First-principles data

PBEsol predicts that Ag₂HgSSiTe₃ [Cm, #8] has a minimum optical phonon frequency ω_min at the Γ point (imaginary modes negative) of 23.33 cm-1. r2SCAN+rVV10 with HSE06 band edges gives the Sr₂Ge(100)/SrCaSn(100) heterojunction a ΔEv (film relative to the substrate) of -0.214 eV and a ΔEc (film relative to the substrate) of -0.0502 eV.